Simulation summary

Q: What does r2SCAN+rVV10 give for I4/mmm In(101) on R-3 CaSnF6(01-12)?
A: The shortest distance across is 2.53 Å and the interface dipole is 0.74 eV.

Task: estimate the r2SCAN+rVV10 result for KDyS2(0001) covered by Mn2Au(110).
Answer: shortest distance across 3.52 Å and interface dipole 2.69 eV

Task: estimate the r2SCAN+rVV10 result for Fm-3m Au(100) on P42/mnm CoF2(110).
Answer: shortest distance across 2.47 Å and interface dipole -0.525 eV

Q: What does r2SCAN+rVV10 give for I4/mcm Ta5Si3(110) on R-3m Ba2NF(0001)?
A: The shortest distance across is 2.03 Å and the interface dipole is 1.60 eV.

Q: What does r2SCAN+rVV10 give for ZnPdF6(01-12) covered by trigonal SiO2(10-10)?
A: The shortest distance across is 1.60 Å.

Task: estimate the r2SCAN+rVV10 result for Ag2ZnSiS4(010) covered by TaB2(10-12).
Answer: shortest distance across 2.23 Å and interface dipole -0.874 eV

Q: What does r2SCAN+rVV10 give for La2O2Se(0001) covered by PdAs2(111)?
A: The shortest distance across is 2.16 Å and the interface dipole is 1.20 eV.

Task: estimate the r2SCAN+rVV10 result for SnS2(0001) covered by RuAl(111).
Answer: shortest distance across 2.13 Å and interface dipole -0.455 eV

Q: What does r2SCAN+rVV10 give for I4/mmm Mn2Au(001) on R-3m AgInO2(01-12)?
A: The shortest distance across is 1.93 Å and the interface dipole is -0.68 eV.

Task: estimate the r2SCAN+rVV10 result for Cu2ZnGeS4(110) covered by PtSe2(0001).
Answer: shortest distance across 2.35 Å and interface dipole -0.30 eV

Task: estimate the r2SCAN+rVV10 result for Ge(100) covered by Ba2ZnN2(001).
Answer: shortest distance across 1.97 Å and interface dipole -3.30 eV

Task: estimate the r2SCAN+rVV10 result for Cu3AsS4(010) covered by PtSi(100).
Answer: shortest distance across 2.15 Å and interface dipole -0.307 eV

Q: What does r2SCAN+rVV10 give for Lu2WO6(001) covered by IrO2(100)?
A: The shortest distance across is 1.97 Å.

Task: estimate the r2SCAN+rVV10 result for HgF2(111) covered by Nb5Se4(100).
Answer: shortest distance across 1.96 Å and interface dipole -1.84 eV

Q: What does r2SCAN+rVV10 give for MoSe2(0001) covered by PrB6(111)?
A: The shortest distance across is 2.97 Å and the interface dipole is -0.10 eV.

Q: What does r2SCAN+rVV10 give for InGaP2(100) [zincblende (110)] covered by LaGa2(10-12)?
A: The shortest distance across is 2.34 Å and the interface dipole is -2.12 eV.

Q: What does r2SCAN+rVV10 give for BaZnOS(010) covered by PdAs2(100)?
A: The shortest distance across is 2.43 Å and the interface dipole is 1.04 eV.

Task: estimate the r2SCAN+rVV10 result for Y2Ti2O7(100) covered by Ta2N(10-10).
Answer: shortest distance across 1.92 Å and interface dipole -0.646 eV

Task: estimate the r2SCAN+rVV10 result for RuSi(100) covered by Cr2AlC(0001).
Answer: shortest distance across 2.34 Å and interface dipole 0.07 eV

Q: What does r2SCAN+rVV10 give for Ga3PO7(11-20) covered by Sr4As2O(001)?
A: The shortest distance across is 2.36 Å.

Task: estimate the r2SCAN+rVV10 result for I41/amd Sn(110) on Pnma BaBr2(001).
Answer: shortest distance across 3.22 Å and interface dipole 0.33 eV

Task: estimate the r2SCAN+rVV10 result for Fm-3m ThN(100) on Pnma P2O5(100).
Answer: shortest distance across 2.42 Å and interface dipole -2.83 eV

Task: estimate the r2SCAN+rVV10 result for RbGeI3(100) covered by Cu(100).
Answer: shortest distance across 2.36 Å and interface dipole -0.33 eV

Q: What does r2SCAN+rVV10 give for ScNbO4(110) covered by TiRu(110)?
A: The shortest distance across is 1.97 Å and the interface dipole is 1.02 eV.

Task: estimate the r2SCAN+rVV10 result for AgGaSe2(110) covered by TaRu(110).
Answer: shortest distance across 2.44 Å and interface dipole 0.12 eV

Q: What does r2SCAN+rVV10 give for Li2S(110) covered by Al(110), lattice match 4?
A: The shortest distance across is 2.49 Å and the interface dipole is 1.31 eV.

Task: estimate the r2SCAN+rVV10 result for KTaO3(110) covered by rock-salt NbN(100).
Answer: shortest distance across 2.04 Å and interface dipole -0.845 eV

Q: What does r2SCAN+rVV10 give for Au(100) covered by TmMg(100), lattice match 3?
A: The shortest distance across is 2.64 Å.

Q: What does r2SCAN+rVV10 give for LaN(100) covered by AuSn(0001)?
A: The shortest distance across is 2.13 Å.

Task: estimate the r2SCAN+rVV10 result for Fm-3m Co(100) on Fm-3m NaCl(100).
Answer: shortest distance across 2.85 Å and interface dipole 1.41 eV

Task: estimate the r2SCAN+rVV10 result for HfSe2(0001) covered by Pt(111), lattice match 2.
Answer: shortest distance across 2.45 Å and interface dipole 0.768 eV

Q: What does r2SCAN+rVV10 give for InGaN2(010) [wurtzite (10-10)] covered by Zr3O(0001)?
A: The shortest distance across is 2.04 Å and the interface dipole is 0.0397 eV.